First-principles data

Crystal	Symmetry	Method	Result
Cs2As6Te	P1	r2SCAN+rVV10	cell volume 345.5 Å³; number of atoms in the cell 9
Ir3V	Pm-3m	HSE12	volume of the unit cell (Z = 1) 54.32 Å³